Simulation summary

According to DFT-PBE, monoclinic KNaCdTe2 [C2/m, no. 12] has a magnetic moment of 0.00 μB/formula unit.
At the DFT-HSE06 level, trigonal MgZnNiO3 [P3m1, no. 156] (remark: the magnetic order is undecided) shows a magnetic moment of 0.00 μB/formula unit.
According to rVV10, orthorhombic iron(II) selenide [Cmme, no. 67] has a magnetic moment of 0.00 μB/formula unit.
At the DFT-r2SCAN level, tetragonal KMnSb [P4/nmm, no. 129] (remark: not the ground state) shows a magnetic moment of 4.65 μB/formula unit.